Computed values

| Crystal | Symmetry | Case | Theory | Remark | Result |
|---|---|---|---|---|---|
| orthorhombic Zr$_{3}$SiAs | Cmcm | - | PET-OMat-S (machine-learned potential) | - | lowest optical phonon at the zone centre (negative if imaginary) 75.50 cm⁻¹ |
| rhombohedral TiHf$_{2}$C$_{2}$ | R$\bar{3}$m | - | hybrid DFT (HSE06) | - | lowest optical phonon at the zone centre (negative if imaginary) 87.26 cm⁻¹ |
| tetragonal AlTa$_{8}$ | I4/mmm | -1% isotropic strain within the (001) plane | DFT (PBEsol) | - | lowest optical phonon at the zone centre (negative if imaginary) 70.35 cm⁻¹ |
| monoclinic Bi$_{3}$AsS$_{2}$Se$_{4}$ | Cm | - | HSE06+D3(BJ) | - | lowest optical phonon at the zone centre (negative if imaginary) 28.55 cm⁻¹ |
| orthorhombic BiCa$_{2}$Sb$_{2}$ | Immm | -1.2% isotropic strain within the (100) plane | hybrid DFT (HSE06) | - | lowest optical phonon at the zone centre (negative if imaginary) 52.04 cm⁻¹ |
| orthorhombic NbHfC | Fmmm | - | PET-OMat-S (machine-learned potential) | - | lowest optical phonon at the zone centre (negative if imaginary) 75.46 cm⁻¹ |
| tetragonal Rh$_{2}$V$_{3}$ | I4/mmm | - | PET-MAD-S 1.6 (machine-learned potential) | - | lowest optical phonon at the zone centre (negative if imaginary) 100.8 cm⁻¹ |
| cubic Mo$_{4}$HfSc | F$\bar{4}$3m | under 10 GPa | HISS | - | lowest optical phonon at the zone centre (negative if imaginary) 158.2 cm⁻¹ |
| chalcopyrite SnZnAs$_{2}$ | - | -2.4% uniaxial deformation along [001] | vdW-DF2 | doubtful: differences from other cells or methods may come from unequal k-meshes, smearings or other settings | lowest optical phonon at the zone centre (negative if imaginary) 53.24 cm⁻¹ |
| CaNi2Sb2 | I4/mmm | - | SevenNet-0 (machine-learned potential) | - | lowest optical phonon at the zone centre (negative if imaginary) -44.28 cm⁻¹ |
| monoclinic ordered Cs$_{0.5}$K$_{0.5}$PO$_{2}$ | C2 | - | DFT (PBEsol) | - | lowest optical phonon at the zone centre (negative if imaginary) -112.0 cm⁻¹; mean electronic relative permittivity 3.207; long-wavelength refractive index (mean over directions) 1.791 |
| monoclinic Sn$_{2}$Cu$_{2}$Ca | C2/m | lattice parameters set to SrCu$_{2}$Sn$_{2}$ values | DFT (PBEsol) | - | lowest optical phonon at the zone centre (negative if imaginary) 90.43 cm⁻¹ |